DFT results

formula & symmetry & method & result \\
\hline
CaCO3 & Imm2, no. 44 & r²SCAN+D3(BJ) & unit-cell volume 117.0 Å³; number of formula units Z 2 \\
Ba2Ag(PO4)2 & C2/m & r2SCAN & volume of the unit cell 433.9 Å³; number of formula units Z 2 \\
KLa2TaS4O2 & P-1 & r2SCAN & unit cell volume (Z = 1) 229.7 Å³ \\
LiNp4O12 & P-1 & r2SCAN & unit cell volume (Z = 1) 262.1 Å³; volume per atom 15.42 Å³ \\
La2Y3Ge4 & P21/c, no. 14 & r²SCAN+rVV10 & conventional cell volume (Z = 2) 461.3 Å³ \\
Pd7Al & Fm-3m, no. 225 & PBE & volume of the conventional unit cell 482.6 Å³; number of atoms in the cell 32 \\
HfNbTi2C4 & Pmm2, no. 25 & rev-vdW-DF2 & volume of the unit cell (Z = 1) 87.63 Å³ \\
ScTaP2 & R-3m, no. 166 & HSE06 & unit-cell volume (hexagonal axes) 202.8 Å³; number of formula units Z 3 \\
Ba4Hf3ZrS12 & P-1 & PET-OMat-S+D3(BJ) (machine-learned potential) & unit cell volume (20 atoms) 486.3 Å³ \\
defect chalcopyrite HgAl2Se4 & - & HSEsol & unit cell volume (Z = 2) 352.1 Å³ \\
Rh4Pb5 & Fmmm & r2SCAN & unit-cell volume 1526 Å³; number of atoms in the cell 72; volume per atom 21.20 Å³ \\
Ho4Se & Pbcm, no. 57 & r2SCAN & cell volume V 570.8 Å³; number of formula units Z 4 \\
Ag2B2SeS3 & C2, no. 5 & r2SCAN & unit cell volume 268.6 Å³; number of atoms in the cell 16 \\
Ta2O5 & Cmmm, no. 65 & PET-MAD-S 1.6 (machine-learned potential) & volume of the unit cell (Z = 2) 193.0 Å³; volume per atom 13.79 Å³ \\
Sr2CuGa & Amm2, no. 38 & r2SCAN & cell volume 237.6 Å³; number of formula units Z 2; volume per atom 29.70 Å³ \\
Sn2PbSi & R3m, no. 160 & r2SCAN & cell volume (hexagonal axes, 12 atoms) 392.5 Å³ \\